Computed values

1. ReIrGeSi2 in Pbcn, temperature: 300: Boltzmann equation in r2SCAN mean lattice thermal conductivity in r2SCAN at 300 K 5.22 W/(m K), lattice thermal conductivity in its worst direction at 300 K by the Boltzmann equation in r2SCAN 4.78 W/(m K), ratio of the best direction's lattice thermal conductivity to the worst's at 300 K by the Boltzmann equation in r2SCAN 1.23, mean width of the phonons, as a share of their frequency, in r2SCAN at 300 K 1.3 %, share of the lattice thermal conductivity that is tunnelling between modes at 300 K by the Boltzmann equation in r2SCAN 6.00 %
2. MgMnTe2 in I-42d, temperature: 300: Boltzmann equation in r2SCAN (remark: without scattering by spins) mean lattice thermal conductivity in r2SCAN at 300 K 12.2 W/(m K), lattice thermal conductivity in its worst direction at 300 K by the Boltzmann equation in r2SCAN 11.89 W/(m K), ratio of the best direction's lattice thermal conductivity to the worst's at 300 K by the Boltzmann equation in r2SCAN 1.04